[DFT-PBEsol] SrMnZnP (#129): unit cell volume (8 atoms) = 156.8 Å³, volume per atom = 19.60 Å³
[r²SCAN+rVV10] Y₂FeS₄ (#2): conventional cell volume (70 atoms) = 1426 Å³
[MACE-MPA-0 (machine-learned potential)] Sr₄Cu₃AgZn₂ (#8): conventional cell volume = 517.7 Å³, number of formula units Z = 2, volume per atom = 25.89 Å³
[DFT-r2SCAN] Zr₅Al₄ (#193): unit-cell volume = 357.5 Å³, number of formula units Z = 2, volume per atom = 19.86 Å³